{"compound": "Ca₂Pt₆Si₃", "space_group": "P6̄2m, no. 189", "method": "r²SCAN", "reflectance at 450 nm [%]": 50, "reflectance at 550 nm [%]": 49, "reflectance at 633 nm [%]": 54, "reflectance at 650 nm [%]": 55}
{"compound": "Sr₂MgNbO₆", "space_group": "Fm3̄m, no. 225", "method": "r²SCAN", "reflectance at 450 nm [%]": 10, "reflectance at 550 nm [%]": 7, "reflectance at 633 nm [%]": 4, "reflectance at 650 nm [%]": 4}
{"compound": "SrCu₃Ge₂", "space_group": "C2/m, no. 12", "method": "r²SCAN", "reflectance at 450 nm [%]": 42, "reflectance at 550 nm [%]": 50, "reflectance at 633 nm [%]": 54, "reflectance at 650 nm [%]": 56}
{"compound": "Sr₅Al₂Sn₅", "space_group": "C2/m, no. 12", "method": "r²SCAN", "reflectance at 450 nm [%]": 48, "reflectance at 550 nm [%]": 50, "reflectance at 633 nm [%]": 51, "reflectance at 650 nm [%]": 52}
{"compound": "CaAg₄ZnGa₂", "space_group": "R3̄m, no. 166", "method": "r²SCAN", "reflectance at 450 nm [%]": 59, "reflectance at 550 nm [%]": 67, "reflectance at 633 nm [%]": 74, "reflectance at 650 nm [%]": 76}
{"compound": "Sc₂ZrGa₉", "space_group": "P4/mmm, no. 123", "method": "r²SCAN", "reflectance at 450 nm [%]": 67, "reflectance at 550 nm [%]": 64, "reflectance at 633 nm [%]": 63, "reflectance at 650 nm [%]": 62}
{"compound": "Zr₃Ru₄In", "space_group": "R3̄m, no. 166", "method": "r²SCAN", "reflectance at 450 nm [%]": 54, "reflectance at 550 nm [%]": 52, "reflectance at 633 nm [%]": 48, "reflectance at 650 nm [%]": 47}
{"compound": "V4GeAsN2", "space_group": "P-6m2", "method": "r²SCAN", "reflectance at 450 nm [%]": 48, "reflectance at 550 nm [%]": 55, "reflectance at 633 nm [%]": 57, "reflectance at 650 nm [%]": 58}